According to r²SCAN+U+rVV10, NiRe2O8 (C2/m) has a magnetisation μ<sub>0M</sub> of 0.15 T.